Calculated properties

DFT (r2SCAN) predicts that TiAl9 [Cmmm] has a density of 3.05 g/cm³, an energy above competing phases of 27 meV/atom, a cohesive energy of 3.85 eV/atom and a states at Fermi level of 0.40 per eV per atom.